Simulation summary

WPO5 in C2/c, Cl dopant on an O site (site 2 of 3), on 1 of 20 sublattice sites
functional: DFT (PBEsol)
substitution energy: 3.48 eV